Calculated properties

DFT (r2SCAN) predicts that YbNi4Si (Cmmm) has a formation energy of -0.51 eV per atom. DFT (r2SCAN) predicts that CuBaH₃ (Pm3̄m) has a formation energy of -0.35 eV per atom. PET-OMat-S+D3(BJ) (machine-learned potential) predicts that Ga₂InN₃ (C222) has a formation energy of -0.38 eV per atom. DFT (r2SCAN) predicts that CsIr2SnAs (I4mm) has a formation energy of -0.42 eV per atom. hybrid DFT (HSE06) gives KBeCO₃F (P3c1) a formation energy of -2.29 eV per atom. PET-OMat-S (machine-learned potential) gives AlScN₂ (P3m1) a formation energy of -1.50 eV per atom. DFT (r2SCAN) gives CoBa₄O₅ (Immm) a formation energy of -2.46 eV per atom. r²SCAN+U predicts that CrFe₃O₆ (Cc) has a formation energy of -1.81 eV per atom. hybrid DFT (HSE06) predicts that Mg₂SrAs₂ (P3̄m1) has a formation energy of -1.09 eV per atom. HSEsol predicts that chalcopyrite AlCuTe₂ has a formation energy of -0.49 eV per atom. DFT (r2SCAN) gives UBeSi (P63/mmc) a formation energy of -0.37 eV per atom. r²SCAN+rVV10 predicts that Pb₂RbCsF₆ (Pmc2₁) has a formation energy of -2.72 eV per atom. DFT (PBEsol) predicts that Ir₃Ce (R3̄m) has a formation energy of -0.54 eV per atom. DFT (r2SCAN) gives InDy₂Ge₂ (P4/mbm) a formation energy of -0.81 eV per atom. r²SCAN+U gives CoNiLa₂O₆ (P2₁/c) a formation energy of -2.51 eV per atom. DFT (r2SCAN) predicts that PmNbO4 (C2/c) has a formation energy of -3.42 eV per atom.